Computed values

compound	space group	case	method	AMSET hole drift mobility at T = 900 K [cm² V⁻¹ s⁻¹]	second-best-axis μp at 900 K computed with AMSET [cm² V⁻¹ s⁻¹]	fraction of hole scattering due to polar phonons in the pure crystal at 900 K [%]	polar optical phonon scattering rate of holes in the pure crystal at 900 K [per ps]	AMSET-calculated mobility at 900 K for a hole concentration of 10¹⁹ cm⁻³ [cm² V⁻¹ s⁻¹]	AMSET-predicted p-type electrical conductivity at a carrier density of 10¹⁹ cm⁻³ and T = 900 K [S/cm]
TiSnO4	P-421m	temperature: 900, bands: hse06, carriers: holes, doping: 19	AMSET without the carriers' screening of phonons (r2SCAN's bands fitted to HSE06's, with spin-orbit coupling)	1	1	100	745.8	1	2
lanthanum platinum antimonide (LaPtSb)	F-43m	temperature: 900, bands: hse06, carriers: holes, doping: 19	AMSET without the carriers' screening of phonons (r2SCAN's bands fitted to HSE06's, with spin-orbit coupling)	619	619	84	8.4	373	603